Mo2Ga (I4/mmm) / r2SCAN / partial DOS of Mo 4d states at E$_F$ per eV and Mo atom 1.17 / partial DOS of Ga 4s states at E$_F$ per eV and Ga atom 0.018 / partial DOS of Ga 4p states at E$_F$ per eV and Ga atom 0.082
EuCuAs (P6$_3$/mmc) / r2SCAN / E$_f$ -1.0 eV atom⁻¹
(010)-oriented Ca$_2$NdFeO$_6$ surface (Pc) / r2SCAN / surface formation energy 1.1 J/m^2
HfV3O9 (Cc) / r2SCAN+U / electron density-of-states effective mass 0.82 m_0 / effective density of states at the conduction band edge at 300 K 1.9e+19 per cm³ / ΔE to next CB (same spin) 0.40 eV / opposite-spin CB edge relative to the overall CB minimum 0.29 eV / hole mass 8.6 m_0 / hole density-of-states effective mass 5.8 m_0
Hf-terminated SrHfO$_3$ (101)–Ta (110) interface / r2SCAN+rVV10 / interface distance d$_{int}$ 2.24 Å
Al$_5$InAs$_6$ (P$\bar{3}$1m), -1% uniaxial strain along [1-100] / PBEsol (remark: without LO-TO splitting) / ω$_{max}$(Γ) 335 cm^-1
SiO2 (I-42d), Bi substituting for Si, 1 in 16 / r2SCAN+rVV10 / total magnetic moment per cell 1 μ_B / largest single-site spin moment (m$_{max}$) 0.172 μ_B
Ba$_3$TiS$_5$ (I4/mcm), at 300 K / r2SCAN+rVV10 / frequency below which phonons contribute 50% of κ$_L$ 40 cm^-1 / frequency below which phonons contribute 90% of κ$_L$ 164 cm^-1
Ni$_3$AgO (Pm$\bar{3}$m) / r2SCAN / intensity reflection coefficient at 450 nm 43 % / intensity reflection coefficient at 550 nm 41 % / intensity reflection coefficient at 633 nm 43 % / intensity reflection coefficient at 650 nm 44 %
CaPt$_3$ZnAl (P2/m) / WC / average DOS within approximately ±0.2 eV of the Fermi level 0.362 states/eV per atom
SrSi6N8 (Imm2) / r2SCAN / E$_f$ -1.3 eV atom⁻¹
Ba2LaRuO6 (P-1), +1% biaxial strain in the (100) plane, other dimensions held / HSE06 (remark: not the ground state) / softest optical mode frequency at q = 0 (negative if unstable) 49.83 cm^-1
LaSbO$_4$ (P2$_1$/c) / r2SCAN+rVV10 / B$_0$ 153 GPa
Sr$_2$PdRhO$_6$ (C2/m) / r2SCAN / electron effective mass at 12° from [10$\bar{1}$] 7.5 m_0 / conduction-band effective mass along b 9.4 m_0 / electron effective mass at 22° from [101] 12 m_0
Ti$_2$WNi (Fm$\bar{3}$m), +1% uniaxial strain along [001] / r2SCAN / softest optical mode frequency at q = 0 (negative if unstable) 188.8 cm^-1
SrZnAsO (P$\bar{3}$m1) / r2SCAN / electron-phonon contribution to the band gap temperature coefficient at 300 K (fixed lattice) -0.13 meV/K / band gap ZPR at fixed lattice parameters -86 meV / explicit electron-phonon contribution to the E$_g$ shift at 300 K (zero-point plus thermal) -104 meV
TcOCl$_2$ (Immm) / r2SCAN+rVV10 / number of electrons in occupied 4d states per Tc atom 5.1 / band center ε_4d − E$_F$ of occupied Tc states -3.55 eV / number of electrons in occupied 2p states per O atom 4.7 / band center ε_2p − E$_F$ of occupied O states -5.26 eV / number of electrons in occupied 3p states per Cl atom 5.3 / band center ε_3p − E$_F$ of occupied Cl states -4.17 eV
Ca$_6$ScS$_8$ (Fm$\bar{3}$m) / r2SCAN / bare Drude plasma energy 1.44 eV / lowest plasmon energy ħω_pl 0.89 eV / extent of the optically clear region above the plasmon energy 0.00 eV / α$_s$ (opaque sample) 84 % / VLT (10 nm film) 96 % / average interband ε₂ between 800 and 2500 nm 2.8
BaCdSiS4 (Ama2) / r2SCAN+rVV10 / min ω$_{opt}$(Γ) 20 cm^-1 / highest zone-centre phonon wavenumber with the longitudinal-optical (LO) correction 566 cm^-1 / mean wavenumber of the polar vibrational modes 123 cm^-1
Sc2Pd3Ga (P-3m1) / r2SCAN (remark: metallic, and in good metals electrons carry most of the heat) / Pugh's ratio B/G 7.69 / compressional wave velocity 4.40 km/s / shear sound velocity 1.47 km/s / mean acoustic wave velocity 1.67 km/s / Debye temp. 195 K / minimum lattice thermal conductivity 0.63 W/mK
NiZr$_2$Te$_4$ (Cm) / r2SCAN+rVV10 / partial DOS of Ni 3d states at E$_F$ per eV and Ni atom 0.20 / partial DOS of Zr 4d states at E$_F$ per eV and Zr atom 0.22 / partial DOS of Te 5s states at E$_F$ per eV and Te atom 0.003 / partial DOS of Te 5p states at E$_F$ per eV and Te atom 0.067
CdIn$_2$SiO$_6$ (R$\bar{3}$) / PET-OMAD-S (machine-learned potential) / B$_0$ 156 GPa
Cu$_2$HgSnSe$_2$Te$_2$ (Fmm2) / optB88-vdW / mean atomic volume 29 A^3/atom
Sc5Sn3 (P63/mcm) / r2SCAN / mean linear expansion coefficient α at 100 K 7.6 10⁻⁶/K / mean linear expansion coefficient α at 200 K 10.5 10⁻⁶/K / mean linear expansion coefficient α at 300 K 11.3 10⁻⁶/K / mean linear expansion coefficient α at 400 K 11.6 10⁻⁶/K / mean linear expansion coefficient α at 500 K 11.8 10⁻⁶/K / mean linear expansion coefficient α at 700 K 12.0 10⁻⁶/K
InNb$_3$Te$_3$ (P2$_1$/m) / HSE06 / calculated band gap E$_g$ 0.0 eV
Li4RhIn (P21/m) / r2SCAN / bare Drude plasma energy 4.22 eV / minimum principal-axis bare plasma energy ħω_p,min 2.89 eV / lowest plasmon energy ħω_pl 10.91 eV / Q$_{LSP}$ (−ε′/ε″) at 633 nm 0.66 / α$_s$ (opaque sample) 36 % / VLT (10 nm film) 34 %
Pt$_8$NiAg (P2/m) / PBEsol / crystallographic density D$_x$ 19.43 g/cm³ / mean nearest-neighbour distance 2.705 Å / lattice constant a 4.754 Å / cell parameter along the b axis 2.739 Å / cell length c 11.44 Å / β (conventional cell) 97.47 deg
L12 Fe$_3$Pt / HSE12s (remark: doubtful: the run may have ended in a false, metastable or unconverged electronic or spin state) / average DOS within approximately ±0.4 eV of the Fermi level 0.621 states/eV per atom / spin polarization near E$_F$ -71.61 %
rhombohedral EuOF / r2SCAN / NN Eu–O separation 2.31 Å / NN Eu–F separation 2.47 Å
LaYO2Te (I4mm) / r2SCAN / refractive index n$_⊥$ for polarisation normal to c 2.588 / refractive index for polarisation parallel to the c-axis 2.345
ZnScGaO4 (Imma) / r2SCAN / B$_0$ 176 GPa
KSn(C$_2$O$_4$)F (P2$_1$/c) / r2SCAN+rVV10 shifted to the HSE06 gap / n$_∞$ 1.76 / electronic part of the relative permittivity (ε$_{el}$) 3.11 / index of refraction at 589 nm 1.81 / zero-frequency electronic birefringence Δn(0) 0.326 / birefringence Δn at 589 nm 0.374 / Abbe no. 23